| Formula | Space group | Theory | E_ads(O) from HSE06 [eV] |
|---|---|---|---|
| Ba₃AlAs₃ (001) | Cmce, #64 | the study of adsorption in HSE06 (starting from r2SCAN+rVV10's structures) | 0.24 |